Calculated properties

Crystal  Symmetry  Theory  Calculated band gap [eV]
Cu2EuCaSb2  P-3m1  r2SCAN meta-GGA  0.0
Sc5MnCo6  Immm  r2SCAN meta-GGA  0.0